First-principles data

Calculations on tetragonal oxygen in P4_12_12 with PET-OMat-S+D3(BJ) (machine-learned potential) yield a volume of the unit cell (8 atoms) of 158.7 Å³ and a volume per atom of 19.84 Å³. With PBE, we obtain for tetragonal SrCaSn2O6 (strontium calcium tin oxide) in P4/mmm a cell volume V of 136.4 Å³, a number of formula units Z of 1 and a volume per atom of 13.64 Å³. Calculations on orthorhombic DyCo2RuB2 (dysprosium cobalt ruthenium boride) in Cmmm with r²SCAN yield a unit cell volume (12 atoms) of 138.4 Å³. With MACE-MPA-0 (machine-learned potential), we obtain for SrTiSb in I4/mmm a cell volume (12 atoms) of 331.6 Å³. With MACE-MPA-0 (machine-learned potential), we obtain for rhombohedral Hg1 Mn3 S2 Te2 in R3m a unit cell volume (hexagonal axes, Z = 3) of 681.7 Å³. Calculations on tetragonal Ba2PtBi5 intermetallic in I4mm with r2SCAN+rVV10 yield a volume of the conventional unit cell (Z = 2) of 547.4 Å³. Calculations on ZrCuGa2 in P4/nmm with PET-MAD-S 1.6 (machine-learned potential) yield a conventional cell volume of 133.3 Å³ and a number of atoms in the cell of 8. Calculations on zinc-blende CdTe in F-43m with r2SCAN+D3(BJ) yield a cell volume of 277.5 Å³ and a number of atoms in the cell of 8. With AM05, we obtain for rock-salt gallium(III) nitride in Fm-3m a volume of the conventional unit cell (Z = 4) of 75.18 Å³. With MACE-MPA-0 (machine-learned potential), we obtain for orthorhombic ZrTiVN3 (zirconium titanium vanadium nitride) in Imm2 a conventional cell volume (12 atoms) of 123.3 Å³. Calculations on luzonite Cu3AsS4 with r²SCAN yield a cell volume V of 289.9 Å³ and a number of formula units Z of 2. Calculations on orthorhombic Mn1 Ni1 S1 Se1 in Pmc2_1 with PBEsol yield a conventional cell volume of 135.9 Å³ and a number of formula units Z of 2. Calculations on cubic spinel germanium(IV) nitride with r²SCAN yield a conventional cell volume of 561.9 Å³, a number of formula units Z of 8 and a volume per atom of 10.03 Å³. Calculations on rhombohedral calcium zirconium hexafluoride in R-3 with PBEsol yield a cell volume (hexagonal axes, 24 atoms) of 461.6 Å³ and a volume per atom of 19.23 Å³. With r²SCAN, we obtain for hexagonal Zr3Ir2In3 intermetallic in P-62m a volume of the unit cell (Z = 1) of 161.2 Å³. Calculations on cubic strontium dichloride with PBE yield a volume of the unit cell of 348.2 Å³, a number of formula units Z of 4 and a volume per atom of 29.02 Å³.